Computed values

Compound, Symmetry, Functional, Result
ZnIn2TeS3, P1, r2SCAN and r2SCAN+rVV10, max. EO coefficient rij 7.24 pm/V; maximum electro-optic figure of merit n³r 118 pm/V; largest n³r divided by the dielectric constant along the field 11.4 pm/V
MgTiRhAl, F-43m, r2SCAN meta-GGA, max. EO coefficient rij 0.80 pm/V; maximum electro-optic figure of merit n³r 79.7 pm/V; largest n³r divided by the dielectric constant along the field 2.00 pm/V; refractive index n 4.641
HgZnS2, Pmn21, r2SCAN meta-GGA, max. EO coefficient rij 7.63 pm/V; maximum electro-optic figure of merit n³r 132 pm/V; largest n³r divided by the dielectric constant along the field 9.66 pm/V
InNbO4, Pnc2, r2SCAN meta-GGA, max. EO coefficient rij 8.00 pm/V; maximum electro-optic figure of merit n³r 81.4 pm/V; largest n³r divided by the dielectric constant along the field 4.61 pm/V
Ag2ZnSiS4, Pmn21, r2SCAN meta-GGA, max. EO coefficient rij 2.72 pm/V; maximum electro-optic figure of merit n³r 40.0 pm/V; largest n³r divided by the dielectric constant along the field 4.59 pm/V
MgIn2SnO6, R3, r2SCAN meta-GGA, max. EO coefficient rij 1.45 pm/V; maximum electro-optic figure of merit n³r 12.0 pm/V; largest n³r divided by the dielectric constant along the field 0.98 pm/V
CdZn7Se8, F-43m, r2SCAN meta-GGA, max. EO coefficient rij 3.08 pm/V; maximum electro-optic figure of merit n³r 50.3 pm/V; largest n³r divided by the dielectric constant along the field 5.22 pm/V; refractive index n 2.539
BiInO3, C2/c, r2SCAN meta-GGA, max. EO coefficient rij 0.00 pm/V; maximum electro-optic figure of merit n³r 0.00 pm/V; largest n³r divided by the dielectric constant along the field 0.00 pm/V
BaSi6ON8, Imm2, r2SCAN meta-GGA, max. EO coefficient rij 1.15 pm/V; maximum electro-optic figure of merit n³r 9.13 pm/V; largest n³r divided by the dielectric constant along the field 0.78 pm/V